ordered Zn0.8Hg0.2S0.2Te0.8 in R3m, no. 160 / hybrid DFT (HSE06) / formation enthalpy -0.55 eV per atom
ScAu4Sn in F-43m, no. 216 / r2SCAN+SOC / formation enthalpy -0.26 eV per atom
NaPbH in P21/m, no. 11 / hybrid DFT (HSE06) / formation enthalpy -0.06 eV per atom
Rh5Bi8 in P-1 / DFT (r2SCAN) / formation enthalpy -0.18 eV per atom
Co2NiPt3 in P3m1, no. 156 / DFT (PBEsol) / formation enthalpy 0.01 eV per atom
HfZrPtCo in F-43m, no. 216 / r2SCAN+rVV10 / formation enthalpy -0.65 eV per atom
In2GaF8 in C2/m, no. 12 / DFT (r2SCAN) / formation enthalpy -2.67 eV per atom
Sc3RuAl3Ge2 in P-62m, no. 189 / DFT (r2SCAN) / formation enthalpy -0.85 eV per atom